Simulation summary

Cs2SrS2O8 (R-3m) by SevenNet-l3i5 (machine-learned potential) => volume 18 Å³ per atom
VFeIrPt intermetallic (Pmmm) by PBEsol (remark: doubtful) => volume 13 Å³ per atom
LiCd2InSe4 (Cm) by r²SCAN+rVV10 => volume 27 Å³ per atom
cesium rubidium uranium oxide Cs2Rb3UO6 (C2/m) by r2SCAN => volume 22 Å³ per atom